compound & space group & theory & result \\
\hline
CsCl-type IrGa & Pm-3m & r2SCAN & volume of the conventional unit cell 27.72 Å³; number of formula units Z 1 \\
monoclinic La₄PtPSe₂ & P2/m & r²SCAN+rVV10 & volume of the conventional unit cell (8 atoms) 224.2 Å³ \\
laitakarite (Bi₄Se₃) & - & r²SCAN+D3(BJ) & volume of the conventional unit cell (hexagonal axes) 643.5 Å³; number of formula units Z 3 \\
cubic magnesium sulfide & F4̄3m & LDA & volume of the conventional unit cell 179.5 Å³; number of formula units Z 4 \\
monoclinic HgGa₄Sb₄Te & Cm & r2SCAN & volume of the conventional unit cell 600.8 Å³; number of formula units Z 2 \\
tetragonal BaPbRuSnO₆ & I4̄ & PBE & volume of the conventional unit cell 275.7 Å³; number of formula units Z 2; volume per atom 13.78 Å³ \\
hexagonal CaMgPH & P6₃mc & MS0 & volume of the conventional unit cell 150.4 Å³; number of atoms in the cell 8; volume per atom 18.79 Å³ \\
tetragonal HfNbO₄ & I4₁md & r2SCAN & volume of the conventional unit cell (24 atoms) 295.4 Å³; volume per atom 12.31 Å³ \\
trigonal Mg₂Ga₂Se₂S₃ & P3̄m1 & r²SCAN+rVV10 & volume of the conventional unit cell 191.9 Å³; number of atoms in the cell 9 \\
monoclinic CoNi₃Ge₂Si₂ & Pm & PET-OMat-S (machine-learned potential) & volume of the conventional unit cell (Z = 1) 102.1 Å³ \\
hexagonal Ca₃CrN₃ & P6₃/m & r2SCAN & volume of the conventional unit cell (Z = 2) 227.5 Å³ \\
cubic Cs₂CuRhBr₆ & Fm3̄m & r²SCAN+rVV10 & volume of the conventional unit cell 1114 Å³; number of atoms in the cell 40 \\